When Ba2Rh2Zn3 in C2/m is calculated with DFT (r2SCAN), the absorptive part of the interband relative permittivity at 3 eV is 9.1 and the absorptive part of the interband relative permittivity at 5 eV is 4.1.

We ran DFT (r2SCAN) on AuRhSnS3 in Cmcm and found that its absorptive part of the interband relative permittivity at 3 eV is 11 and its absorptive part of the interband relative permittivity at 5 eV is 7.3.

We ran DFT (r2SCAN) on MgHf₂ in I4/mmm, No. 139 and found that its absorptive part of the interband relative permittivity at 3 eV is 17 and its absorptive part of the interband relative permittivity at 5 eV is 5.0.

When PdAg₇ in Fm3̄m, No. 225 is calculated with DFT (r2SCAN), the absorptive part of the interband relative permittivity at 3 eV is 3.6 and the absorptive part of the interband relative permittivity at 5 eV is 4.2.

We ran DFT (r2SCAN) on Ca₂Au₃Ga₄Ge in P4̄m2, No. 115 and found that its absorptive part of the interband relative permittivity at 0.5 eV is 79, its absorptive part of the interband relative permittivity at 0.75 eV is 63, its absorptive part of the interband relative permittivity at 1 eV is 40, its absorptive part of the interband relative permittivity at 1.25 eV is 26, its absorptive part of the interband relative permittivity at 1.5 eV is 18 and its absorptive part of the interband relative permittivity at 2 eV is 16.

When Rh₂MoO₆ in P4₂/mnm, No. 136 is calculated with DFT (r2SCAN), the absorptive part of the interband relative permittivity at 3 eV is 6.1 and the absorptive part of the interband relative permittivity at 5 eV is 6.0.

We ran DFT (r2SCAN) on Sc₆GaBi₂ in P6̄2m, No. 189 and found that its absorptive part of the interband relative permittivity at 0.5 eV is 22, its absorptive part of the interband relative permittivity at 0.75 eV is 25, its absorptive part of the interband relative permittivity at 1 eV is 20, its absorptive part of the interband relative permittivity at 1.25 eV is 14, its absorptive part of the interband relative permittivity at 1.5 eV is 16 and its absorptive part of the interband relative permittivity at 2 eV is 18.

When ScZn₃ in Fm3̄m, No. 225 is calculated with DFT (r2SCAN), the absorptive part of the interband relative permittivity at 3 eV is 18 and the absorptive part of the interband relative permittivity at 5 eV is 9.2.

When Y₂Ni₂Zn in C2/c, No. 15 is calculated with DFT (r2SCAN), the absorptive part of the interband relative permittivity at 3 eV is 12 and the absorptive part of the interband relative permittivity at 5 eV is 4.9.

When La3Ni2Cu3 in Cmcm is calculated with DFT (r2SCAN), the absorptive part of the interband relative permittivity at 3 eV is 11 and the absorptive part of the interband relative permittivity at 5 eV is 5.3.

When La4In2C in I41/amd is calculated with DFT (r2SCAN), the absorptive part of the interband relative permittivity at 3 eV is 11 and the absorptive part of the interband relative permittivity at 5 eV is 7.3.

We ran DFT (r2SCAN) on Ca₂CuAu₄Si₃ in P4̄m2, No. 115 and found that its absorptive part of the interband relative permittivity at 3 eV is 11 and its absorptive part of the interband relative permittivity at 5 eV is 5.8.

We ran DFT (r2SCAN) on Ag3Au3Zn2 in Cmcm and found that its absorptive part of the interband relative permittivity at 0.5 eV is 124, its absorptive part of the interband relative permittivity at 0.75 eV is 70, its absorptive part of the interband relative permittivity at 1 eV is 40, its absorptive part of the interband relative permittivity at 1.25 eV is 23, its absorptive part of the interband relative permittivity at 1.5 eV is 15 and its absorptive part of the interband relative permittivity at 2 eV is 7.3.

We ran DFT (r2SCAN) on YRhSbO in P4/nmm and found that its absorptive part of the interband relative permittivity at 3 eV is 8.7 and its absorptive part of the interband relative permittivity at 5 eV is 7.3.

We ran DFT (r2SCAN) on TiNi5Ge in P4/mmm and found that its absorptive part of the interband relative permittivity at 3 eV is 16 and its absorptive part of the interband relative permittivity at 5 eV is 8.3.

We ran DFT (r2SCAN) on L10 NiCu in P4/mmm, No. 123 and found that its absorptive part of the interband relative permittivity at 0.5 eV is 41, its absorptive part of the interband relative permittivity at 0.75 eV is 38, its absorptive part of the interband relative permittivity at 1 eV is 31, its absorptive part of the interband relative permittivity at 1.25 eV is 24, its absorptive part of the interband relative permittivity at 1.5 eV is 19 and its absorptive part of the interband relative permittivity at 2 eV is 17.

When ZnGa₁₅ in P6̄m2, No. 187 is calculated with DFT (r2SCAN), the absorptive part of the interband relative permittivity at 3 eV is 6.9 and the absorptive part of the interband relative permittivity at 5 eV is 1.3.

We ran DFT (r2SCAN) on CaInGaSn in Pmmm and found that its absorptive part of the interband relative permittivity at 0.5 eV is 139, its absorptive part of the interband relative permittivity at 0.75 eV is 55, its absorptive part of the interband relative permittivity at 1 eV is 35, its absorptive part of the interband relative permittivity at 1.25 eV is 31, its absorptive part of the interband relative permittivity at 1.5 eV is 25 and its absorptive part of the interband relative permittivity at 2 eV is 17.

When V₃Al₂ in C2/c, No. 15 is calculated with DFT (r2SCAN), the absorptive part of the interband relative permittivity at 3 eV is 18 and the absorptive part of the interband relative permittivity at 5 eV is 7.1.

We ran r2SCAN+rVV10 on SbTeSe4 in P2/m and found that its absorptive part of the interband relative permittivity at 0.5 eV is 11, its absorptive part of the interband relative permittivity at 0.75 eV is 15, its absorptive part of the interband relative permittivity at 1 eV is 3.1, its absorptive part of the interband relative permittivity at 1.25 eV is 3.9, its absorptive part of the interband relative permittivity at 1.5 eV is 5.4 and its absorptive part of the interband relative permittivity at 2 eV is 13.

We ran DFT (r2SCAN) on MgNi₅As₂ in Immm, No. 71 and found that its absorptive part of the interband relative permittivity at 0.5 eV is 75, its absorptive part of the interband relative permittivity at 0.75 eV is 52, its absorptive part of the interband relative permittivity at 1 eV is 40, its absorptive part of the interband relative permittivity at 1.25 eV is 30, its absorptive part of the interband relative permittivity at 1.5 eV is 26 and its absorptive part of the interband relative permittivity at 2 eV is 18.

When MgAuBi in F4̄3m, No. 216 is calculated with r2SCAN+rVV10, the absorptive part of the interband relative permittivity at 3 eV is 26 and the absorptive part of the interband relative permittivity at 5 eV is 6.2.

We ran DFT (r2SCAN) on Mg2Au2Al3 in C2/m and found that its absorptive part of the interband relative permittivity at 0.5 eV is 46, its absorptive part of the interband relative permittivity at 0.75 eV is 34, its absorptive part of the interband relative permittivity at 1 eV is 42, its absorptive part of the interband relative permittivity at 1.25 eV is 39, its absorptive part of the interband relative permittivity at 1.5 eV is 28 and its absorptive part of the interband relative permittivity at 2 eV is 23.

We ran DFT (r2SCAN) on Y4Ag3Sn in I4/mmm and found that its absorptive part of the interband relative permittivity at 0.5 eV is 68, its absorptive part of the interband relative permittivity at 0.75 eV is 24, its absorptive part of the interband relative permittivity at 1 eV is 18, its absorptive part of the interband relative permittivity at 1.25 eV is 20, its absorptive part of the interband relative permittivity at 1.5 eV is 17 and its absorptive part of the interband relative permittivity at 2 eV is 13.

When YPd₉In₂ in P4/mmm, No. 123 is calculated with DFT (r2SCAN), the absorptive part of the interband relative permittivity at 3 eV is 12 and the absorptive part of the interband relative permittivity at 5 eV is 6.7.

We ran DFT (r2SCAN) on LiGe in I4₁/amd, No. 141 and found that its absorptive part of the interband relative permittivity at 3 eV is 21 and its absorptive part of the interband relative permittivity at 5 eV is 6.1.

When Sr₂AgGa₅ in Cmcm, No. 63 is calculated with DFT (r2SCAN), the absorptive part of the interband relative permittivity at 3 eV is 15 and the absorptive part of the interband relative permittivity at 5 eV is 4.6.

When ScFePt₂ in P4/mmm, No. 123 is calculated with DFT (r2SCAN), the absorptive part of the interband relative permittivity at 0.5 eV is 51, the absorptive part of the interband relative permittivity at 0.75 eV is 39, the absorptive part of the interband relative permittivity at 1 eV is 32, the absorptive part of the interband relative permittivity at 1.25 eV is 23, the absorptive part of the interband relative permittivity at 1.5 eV is 23 and the absorptive part of the interband relative permittivity at 2 eV is 22.

We ran DFT (r2SCAN) on ReB2-type RuB₂ and found that its absorptive part of the interband relative permittivity at 3 eV is 15 and its absorptive part of the interband relative permittivity at 5 eV is 9.6.

When TiNb2Ga2 in P4/mbm is calculated with DFT (r2SCAN), the absorptive part of the interband relative permittivity at 3 eV is 16 and the absorptive part of the interband relative permittivity at 5 eV is 11.

We ran DFT (r2SCAN) on Ca₄RhZn₃ in Pmm2, No. 25 and found that its absorptive part of the interband relative permittivity at 3 eV is 5.8 and its absorptive part of the interband relative permittivity at 5 eV is 3.0.

We ran DFT (r2SCAN) on SrPd₂GeSi in P4/nmm, No. 129 and found that its absorptive part of the interband relative permittivity at 0.5 eV is 48, its absorptive part of the interband relative permittivity at 0.75 eV is 64, its absorptive part of the interband relative permittivity at 1 eV is 43, its absorptive part of the interband relative permittivity at 1.25 eV is 25, its absorptive part of the interband relative permittivity at 1.5 eV is 19 and its absorptive part of the interband relative permittivity at 2 eV is 9.3.